Computed values

At the r2SCAN+rVV10 level, Cu5TeS4 (space group R3m, rhombohedral) shows a mean atomic volume of 18.1 A^3/atom.
According to r2SCAN, Ba5ZnIn2 (space group Pbam, orthorhombic) has a minimum Ba–Zn interatomic distance of 3.27 Å and a minimum Ba–In interatomic distance of 3.63 Å.
At the r2SCAN level, LaB6 on 3C-SiC(110) shows an interfacial energy of 2.65 J m-2.
According to HSE06, LaAsS (space group Pnma, orthorhombic) has a theoretical E_gap of 0.00 eV.
At the r2SCAN level, the Ti2Pd3 (110) surface (space group Cmcm, orthorhombic) (Pd termination above Ti) shows a surface energy γ of 1.91 J m-2.
At the r2SCAN with HSE06 band edges level, K vacancy in KCuZrSe3 (space group Cmcm) shows a (0/-) defect level above the top of the valence band of 0.00 eV and a (0/-) defect level below the bottom of the conduction band of 1.01 eV.
According to PBEsol, SbP3 (space group R3, rhombohedral) has a median energy of optical transitions of 1.644 eV.
At the r2SCAN level, TaMoNiAl (space group F-43m) shows an electronic density of states near the Fermi level (within about 0.2 eV) of 0.328 states/eV per atom and a mean Fermi velocity ⟨vF⟩ of 2.170 10⁵ m/s.
According to r2SCAN, Ba2(Se2O5)(SeO3) (space group P-1, triclinic) has a m*_DOS (electrons) of 6.3 mₑ, an effective density of states in the conduction band at 300 K of 4e+20 per cm³, an energy separation to the next conduction band of 0.49 eV, a hole effective mass mh* of 9.7 mₑ, a hole density-of-states effective mass of 9.7 mₑ and an effective valence band density of states (300 K) of 7.6e+20 per cm³.
According to r2SCAN+rVV10, La10Bi3Te3 (space group P-62m, hexagonal) has an elastic stiffness C11 of 103 GPa, an elastic stiffness C12 of 46.2 GPa, an elastic stiffness C13 of 27.8 GPa, an elastic stiffness C33 of 104 GPa and an elastic stiffness C44 of 25.4 GPa.
At the PBEsol level, LuGaCO (space group R-3m, rhombohedral) shows a lowest optical phonon frequency at Γ (imaginary shown as negative) of 64.99 cm⁻¹, an average high-frequency dielectric constant of 8.266 and a static refractive index n(0) averaged over directions of 2.875.
At the HSE06 level, the Be–vacancy complex (BeGa–VGa) in CuAu-I ordered InGaAs2 (space group P-4m2, tetragonal) (modeled as an ordered alloy) (remark: Be_Ga–v_Ga can rearrange into a lower defect; v_Ga can rearrange into a lower defect) shows an Eb (positive if bound) for (Be_{Ga}–V_{Ga})′′ from Be_{Ga}′ + V_{Ga}′ of -0.15 eV and an Eb (positive if bound) for (Be_{Ga}–V_{Ga})′′′ from Be_{Ga}′ + V_{Ga}′′ of -0.31 eV.
At the r2SCAN+U+rVV10 level, RbMnSbCl6 (space group P312, trigonal) shows a 4p-projected electron count per Rb site in the occupied bands of 6.0, a VBM-referenced center of mass of the occupied Rb 4p partial DOS of -9.28 eV, a 3d-projected electron count per Mn site in the occupied bands of 5.2, a VBM-referenced center of mass of the occupied Mn 3d partial DOS of -2.77 eV, a 5s-projected electron count per Sb site in the occupied bands of 2.0 and a VBM-referenced center of mass of the occupied Sb 5s partial DOS of -6.91 eV.
At the r2SCAN+rVV10 level, CdI2-type silicon disulfide (+1.5% [11-20] uniaxial strain) shows a strain-induced change in total energy of 2.440 meV/atom and a longitudinal stress in uniaxial tension (+) or compression (−) of 2.863 GPa.
According to r2SCAN+rVV10 with HSE06 band edges, P-3m1 Pd3P2S8(0001) on R-3m Sb2Te3(0001) has a VBM of Pd3P2S8 relative to Sb2Te3 of -2.12 eV and a CBM of Pd3P2S8 relative to Sb2Te3 of 0.196 eV.
According to r2SCAN, LiBaMnH6 (space group P-6m2, hexagonal) has a minimum Mn–H interatomic distance of 1.66 Å, a minimum Li–H interatomic distance of 1.88 Å and a minimum Ba–H interatomic distance of 2.80 Å.
At the r2SCAN with HSE06 band edges level, substitutional Al on the Ti site (AlTi) in Ba4PtTi2O10 (space group Cmce, orthorhombic) shows a zero-phonon energy for electron capture at a centre of charge 0 of 2.90 eV, a dFC (electron capture, initial charge state 0) of 0.75 eV, a mean phonon energy Eph for capture of an electron by the 0 charge state of 67 meV, a lower bound on the Huang–Rhys factor S for electron capture in charge state 0 of 11.3, a classical ΔEb for nonradiative electron capture at charge 0 of 1.52 eV and a free-to-bound emission peak (radiative electron capture, initial q = 0) of 2.14 eV.
At the r2SCAN level, Rh5Ir (space group Cmmm, orthorhombic) shows a 4d-projected electron count per Rh site in the occupied bands of 8.1, a normalized first moment of the occupied Rh 4d projected density of states about EF of -3.21 eV, a 5d-projected electron count per Ir site in the occupied bands of 7.8 and a normalized first moment of the occupied Ir 5d projected density of states about EF of -3.68 eV.
According to PBEsol, Y3MgAl (space group Cmcm, orthorhombic) has a bulk modulus K of 53 GPa.
At the r2SCAN level, Zr3O3N2 (space group Cmc21) shows an electron effective mass me* along the a direction of 0.63 mₑ, an electron effective mass along b of 3.0 mₑ and an electron effective mass me* along the c direction of 6.7 mₑ.
According to HSE06, BiCuIrO5 (space group Cc, monoclinic) has a theoretical E_gap of 0.87 eV.
According to B3LYP, NaGaGeSeS3 (space group P1) has an alloy formation enthalpy from the I-4 parent compounds NaGaGeS4 and NaGaGeSe4 of 1.07 meV/atom.
At the r2SCAN level, CuAu6Al2 (space group Fmmm, orthorhombic) shows an E_form of -0.24 eV atom⁻¹.
According to r2SCAN, Ti2CoNiIr2Al2 (space group P-4m2) has a N_3d(EF) of Ti in states/(eV·Ti atom) of 0.59, a N_3d(EF) of Co in states/(eV·Co atom) of 0.29, a N_3d(EF) of Ni in states/(eV·Ni atom) of 0.80, a N_5d(EF) of Ir in states/(eV·Ir atom) of 0.29 and a N_3p(EF) of Al in states/(eV·Al atom) of 0.24.
According to r2SCAN, TaCu3 (space group Fm-3m, cubic) has a crystal density of 11.86 g/cm³, a nearest-neighbor distance averaged over all atoms of 2.566 Å, a cell parameter a of 5.927 Å and an average Cu-site bond length (12 nearest neighbors) of 2.699 Å.
At the r2SCAN level, 1111-type CaFeAsF shows a mean Ca on-site force constant of 90 N/m, a mean Fe on-site force constant of 140 N/m, a mean As on-site force constant of 144 N/m and a mean F on-site force constant of 83 N/m.
At the RPA+ on HSE06's orbitals level, Zr migration by the interstitial mechanism in GaSb (zinc-blende, charge +1, unpaired electrons: 3) (remark: If the spin changes on the way, to 1 unpaired electrons, the barrier in r2SCAN could be as low as 1.47 eV) shows a migration barrier in all three dimensions of 1.95 eV.
At the HSE06 level, Cu2C2N2SeS (space group Pc, monoclinic) (2/2 superlattice) shows a me* of 0.49 mₑ.
At the r2SCAN level, NiAu4Zn3 (space group P4/mmm) shows an unscreened plasma frequency of 7.34 eV, an rms electron group velocity at EF of 9.48 ×10⁵ m/s, an electrical resistivity times electron MFP of 9.09 ×10⁻¹⁶ Ω m², an ωp,min of 7.11 eV, a ħω_p (max) of 7.45 eV and a figure of merit ρλ along the optimal transport axis of 8.58 ×10⁻¹⁶ Ω m².
According to HSE06, Rb2ZrIBr5 (space group I4mm, tetragonal) has a theoretical E_gap of 3.21 eV.
According to HSE06, Ag2NiGaF7 (space group Imma, orthorhombic) has a theoretical Eg (direct) of 3.67 eV.
According to r2SCAN+rVV10, Ba3GeO(010) [Pnma] covered by titanium hydride (101) [I4/mmm] has a shortest interfacial contact distance of 1.84 Å and an interface dipole potential step ΔV of 2.45 eV.